Simulation summary

Compound	System	Functional	Remark	Result
glassy Ca10Mg10Si20O60	Fe on the Mg site, ⟨…⟩ over sites	HSE06 hybrid DFT	this method failed its lab check; a learned potential made the glass; HSE06 spreads holes too much in silica	defect U_eff, charge state 0 2.95 eV
glassy W25O75	Cu at an interstitial site, ⟨…⟩ over sites	HSE06 hybrid DFT	this method failed its lab check; a learned potential made the glass; only 2 of 6 sites gave a value	defect U_eff, charge state +2 1.85 eV
glassy Sc40O60	C at an interstitial site, ⟨…⟩ over sites	HSE06 hybrid DFT	this method failed its lab check; a learned potential made the glass	defect U_eff, charge state -3 -0.80 eV
glassy Y40O60	Mo on the Y site, ⟨…⟩ over sites	HSE06 hybrid DFT	this method failed its lab check; a learned potential made the glass	defect U_eff, charge state +2 0.71 eV; defect U_eff, charge state +1 0.49 eV; defect U_eff, charge state 0 1.09 eV
amorphous La2Hf2O7	interstitial Cu, mean over sites	HSE06 hybrid DFT	this method failed its lab check; a learned potential made the glass	defect U_eff, charge state +2 1.29 eV; defect U_eff, charge state +1 2.81 eV; defect U_eff, charge state 0 -0.90 eV
glassy Zr33.33O66.67	Re on the Zr site, ⟨…⟩ over sites	HSE06 hybrid DFT	this method failed its lab check; a learned potential made the glass	defect U_eff, charge state +2 0.88 eV; defect U_eff, charge state +1 0.45 eV; defect U_eff, charge state 0 1.02 eV
glassy La40O60	Pt at an interstitial site, ⟨…⟩ over sites	HSE06 hybrid DFT	this method failed its lab check; a learned potential made the glass	defect U_eff, charge state +3 -0.04 eV; defect U_eff, charge state +2 1.75 eV; defect U_eff, charge state +1 -1.07 eV; defect U_eff, charge state 0 2.40 eV
glassy Te33.33O66.67	Cl on the O site, ⟨…⟩ over sites	HSE06 hybrid DFT	this method failed its lab check; a learned potential made the glass; only 2 of 6 sites gave a value	defect U_eff, charge state 0 -0.96 eV